CaN2Ta (#166), (10-14) slab by RPBE => RPBE-calculated nitrogen adsorption energy ΔE_N* 0.96 eV